Simulation summary

Compound, Symmetry, Method, Result
monoclinic K2ReI4Cl2, "C2/m, monoclinic", r2SCAN+rVV10, volume of the conventional unit cell (18 atoms) 614.3 Å³
NiZnSi, P42/mmc, r²SCAN, unit cell volume 82.68 Å³; number of formula units Z 2
monoclinic BaBeGe2S6, "C2, monoclinic", r2SCANh, volume of the unit cell 455.6 Å³; number of atoms in the cell 20
tetragonal barium bismuth hydride (Ba2BiH2), "I4/mmm, tetragonal", r2SCAN+rVV10, unit cell volume 276.3 Å³; number of atoms in the cell 10
Ta2O5, Cmmm, HSE, cell volume V 192.2 Å³; number of atoms in the cell 14; volume per atom 13.73 Å³
hexagonal chromium dinitride, "P63/mmc, hexagonal", r²SCAN, volume of the conventional unit cell 46.68 Å³; number of formula units Z 2
Pd5Pt2Cu4, C2/m, r²SCAN, cell volume V (22 atoms) 304.7 Å³
rhombohedral strontium niobium fluoride (SrNbF6), "R-3m, rhombohedral", r²SCAN, "conventional cell volume (hexagonal axes, Z = 3) 508.6 Å³"
cubic magnesium mercury telluride (Mg3HgTe4), "P-43m, cubic", GGA-PBEsol, unit-cell volume (8 atoms) 269.4 Å³
tetragonal Mn-Fe-Pt-Ni compound Mn4FePtNi4, "P4mm, tetragonal", HISS, cell volume (10 atoms) 133.7 Å³; volume per atom 13.37 Å³
monoclinic Bi2STeCl2, "Cm, monoclinic", HSE06+D3, volume of the unit cell 374.9 Å³; number of formula units Z 2; volume per atom 31.24 Å³
Cs2BaZn2Te4, C2/m, r²SCAN, unit cell volume (Z = 2) 719.5 Å³
Zn3SnS2Se2, Cmmm, PET-MAD-S 1.6 (machine-learned potential), cell volume 311.7 Å³; number of formula units Z 2
Rb2CdGaSb2, Ibam, r2SCAN+rVV10, conventional cell volume (Z = 4) 803.8 Å³; volume per atom 33.49 Å³
cubic vanadium, "Fd-3m, cubic", rSCAN, unit cell volume (24 atoms) 327.8 Å³
monoclinic strontium zinc nitride (Sr2ZnN2), "C2/m, monoclinic", r²SCAN, conventional cell volume 381.9 Å³; number of formula units Z 4; volume per atom 19.09 Å³
monoclinic Ag-Zn-Al compound Ag8Zn2Al, "C2/m, monoclinic", r²SCAN, unit cell volume (Z = 2) 361.9 Å³
orthorhombic rubidium sodium copper oxide (RbNa2CuO2), "Pnnm, orthorhombic", HSE, unit cell volume 216.9 Å³; number of formula units Z 2
tetragonal K2BeGeTe4, "I-4, tetragonal", r²SCAN, unit cell volume 542.3 Å³; number of formula units Z 2
Cs2RbMg2Cl7, I4/mmm, r2SCAN+rVV10, cell volume V (Z = 2) 672.0 Å³
A15 Ti3Pd, -, r²SCAN, conventional cell volume (8 atoms) 129.1 Å³
monoclinic thallium hafnium selenide (Tl2HfSe3), "P21/m, monoclinic", r2SCAN+rVV10, cell volume 333.1 Å³; number of atoms in the cell 12; volume per atom 27.76 Å³
hexagonal tantalum carbide, "P63/mmc, hexagonal", r²SCAN, cell volume V 44.36 Å³; number of atoms in the cell 4
rhombohedral AcHO, "R-3m, rhombohedral", r²SCAN, "cell volume V (hexagonal axes, Z = 6) 319.0 Å³; volume per atom 17.72 Å³"